[r2SCAN meta-GGA] Hf2TiIrO8 in C2/m, -1.5% biaxial strain in the (001) plane: longest Ir–neighbour distance in the first coordination sphere = 2.043 Å, relative change in the (001) interplanar spacing = 2.004 %